ωB97X predicts that RbCdCl₃ [P6₃/mmc, hexagonal] (-0.75% biaxial strain in the (10-10) plane) has a calculated direct band gap of 9.698 eV.
HSE06 gives Ca4Al2Ge2AsP [Pm] (on the lattice of Sr4Al2Ge2AsP) a calculated direct band gap of 1.049 eV and a median ħω of optical transitions of 2.841 eV.